[r²SCAN] intermetallic LiHfPd6 (P4/mmm): states at the Fermi level = 0.83 per eV per atom
[r²SCAN] Ba3Pd4Al7 (C2/m): nearest neighbours (Pd–Al) = 2.50 Å, nearest neighbours (Al–Al) = 2.66 Å, nearest neighbours (Ba–Pd) = 3.13 Å
[GGA-PBEsol] Zn2Cd2SeTe3 (Amm2): formation energy = -0.42 eV/atom
[r2SCAN+rVV10] P-6m2 NbN(10-12) on P-4m2 HgCdTe2(001) [zincblende (100)], fit 2: shortest distance across = 2.74 Å, interface dipole = -0.352 eV
[r²SCAN] anatase-type tin dioxide: hole mass (in the ab plane) = 3.1 m_e, hole mass (along c) = 9.8 m_e
[GGA-PBEsol] yttrium scandium indium nitride YScInN3 (Imm2): shear modulus (Hill average) = 105.7 GPa, Young's modulus (Hill average) = 265.6 GPa, Poisson's ratio (Hill average) = 0.257, longitudinal speed of sound in a polycrystal = 7.144 km/s, transverse speed of sound in a polycrystal = 4.088 km/s
[r²SCAN] barium strontium indium nitride Ba2SrInN (P4/mmm): calculated band gap = 0.00 eV
[r2SCAN+rVV10] niobium tribromide (P-1): mean Bader basin volume (Nb) = 14.2 Å³, mean Bader basin volume (Br) = 31.6 Å³
[r²SCAN] hafnium ruthenium nitride Hf6RuN (P-1): field gradient Vzz (Ru) = 13.6 ×10²¹ V/m², field gradient's asymmetry (Ru) = 0.11, quadrupole coupling size (Ru) = 151 MHz, highest NQR line (Ru) = 45.1 MHz, field gradient Vzz (N) = -1.66 ×10²¹ V/m², field gradient's asymmetry (N) = 0.80
[r²SCAN] La2AuAl7 (P4mm): formation energy = -0.56 eV/atom
[r²SCAN] intermetallic NbCo3Al2 (P4/mmm): volume = 12.5 Å³/atom
[r2SCAN+rVV10] film of SrGa4(103) on BaMg2As2(10-11): shortest distance across = 2.58 Å, interface dipole = 1.28 eV
[r²SCAN] titanium telluride Ti3Te4, (110) slab, thickness ≈ 7 Å, S substituted for the outermost Te: calculated band gap = 0.00 eV
[r2SCAN+U] Ba2FeAs2O6 (C2/m) (remark: without LO-TO splitting): highest zone-center phonon frequency = 796 cm-1
[optPBE-vdW] K2Li2TeSe (Pmc21): mean electron effective mass = 0.26 m_e
[r2SCAN shifted to the HSE06 gap] klebelsbergite (Sb4O4(SO4)(OH)2): onset of direct absorption at 1 per μm = 4.68 eV, calculated onset above band gap = 0.03 eV, onset of direct absorption at 10 per μm = 5.24 eV, direct absorption at 589 nm = 0.00 per μm, efficiency of an ideal solar cell 0.5 μm thick by direct absorption = 0.0 %